Computed values

When CaTa2O6 (P42/mnm) is calculated with PBEsol, the unit cell volume is 225.1 Å³ and the number of atoms in the cell is 18.

We ran PBE+D3 on Ag2CO3 (P1) and found that its unit-cell volume (18 atoms) is 234.5 Å³.

When cubic HfIr2Zn (Fm-3m, no. 225) is calculated with MACE-MPA-0 (machine-learned potential), the cell volume (16 atoms) is 249.3 Å³ and the volume per atom is 15.58 Å³.

We ran r²SCAN on tetragonal NbNi2 (I4/mmm, no. 139) and found that its volume of the unit cell (Z = 2) is 77.95 Å³ and its volume per atom is 12.99 Å³.

We ran r²SCAN on tetragonal Zr2TcRhSb2 (P-4m2, no. 115) and found that its unit-cell volume is 127.7 Å³ and its number of formula units Z is 1.

When trigonal Fe2Al (P-3m1, no. 164) is calculated with r²SCAN, the volume of the unit cell is 73.74 Å³ and the number of formula units Z is 2.

We ran HSE06 on trigonal Ca3Cd2Cu2As4 (P-3m1, no. 164) and found that its unit cell volume (Z = 1) is 241.2 Å³.

When HfZrS4 (P2/m) is calculated with rVV10, the volume of the unit cell is 277.9 Å³, the number of formula units Z is 2 and the volume per atom is 23.16 Å³.

When rhombohedral Cd3Sn2SSe4 (R3m, no. 160) is calculated with MACE-MPA-0 (machine-learned potential), the unit cell volume (hexagonal axes, Z = 3) is 960.2 Å³.

We ran MACE-MPA-0 (machine-learned potential) on rhombohedral Ta4WC5 (R-3m, no. 166) and found that its volume of the conventional unit cell (hexagonal axes, 30 atoms) is 331.2 Å³.

When triclinic Li3LuV4O12 (P1, no. 1) is calculated with PBE+U, the unit cell volume (20 atoms) is 200.0 Å³.

When monoclinic Ca8Mn8ZrSi7O32 (Cm, no. 8) is calculated with HSE06, the unit cell volume (Z = 2) is 1460 Å³.

When trigonal LaAl2Si2 (P-3m1, no. 164) is calculated with r²SCAN, the volume of the unit cell (Z = 1) is 108.8 Å³ and the volume per atom is 21.75 Å³.

We ran r2SCAN+rVV10 on monoclinic Ge2PtS6 (C2/m, no. 12) and found that its cell volume V (Z = 2) is 354.8 Å³ and its volume per atom is 19.71 Å³.

When rhombohedral BiTiO3 (R-3c, no. 167) is calculated with SevenNet-0 (machine-learned potential) (remark: doubtful: it relaxed to a cell whose proportions differ from the given one's by over 8%), the volume of the conventional unit cell (hexagonal axes) is 375.7 Å³ and the number of atoms in the cell is 30.

When monoclinic Ga5P4Sb (Cm, no. 8) is calculated with HSE06, the volume of the unit cell is 437.6 Å³ and the number of formula units Z is 2.